Computed values

Y3Pd2 [P4/mbm], neutral Y interstitial, 30-atom cell, Pd-rich by PET-OMat-S (machine-learned potential) (remark: doubtful: a label or description may not fit the structure that was computed) → ΔEf 3.5 eV
hexagonal Co4Ni3 [#176], neutral missing Ni atom, in the nickel-rich limit, using a cell of 28 atoms by HSE06 (remark: doubtful: it includes the strain energy of another functional's geometry) → ΔEf 0.9 eV
hexagonal CaTa4O11 [#182], neutral missing Ta atom, 6g site at (0.64, 0, 0), under Ta-rich conditions by r2SCAN → ΔEf 15.4 eV
trigonal AgScSe2 [#164], neutral missing Ag atom, Ag-rich limit by r2SCAN+rVV10 → ΔEf 0.2 eV
rhombohedral MgZnIn4O8 [#160], neutral O self-interstitial, 28-atom supercell, referenced to the pure elements by SevenNet-0 (machine-learned potential) → ΔEf 1.6 eV
trigonal HgP2 [#164], neutral missing Hg atom, in the phosphorus-rich limit, using a cell of 27 atoms by HSE06+D3(BJ) (remark: doubtful: it includes the strain energy of another functional's geometry) → ΔEf 0.7 eV
orthorhombic CH3CsN2O [#19], neutral missing Cs atom, Cs-rich limit by r2SCAN+rVV10 → ΔEf 4.9 eV
HfZrO4 [#115], neutral missing Zr atom, Zr-rich limit by r2SCAN → ΔEf 15.0 eV